{"compound": "hexagonal BaThN2", "space_group": "P63/mmc, #194", "method": "r²SCAN+rVV10", "remark": "no self-trapped carrier was found", "stabilisation energy of the self-trapped hole relative to the delocalised hole [eV]": 0.00}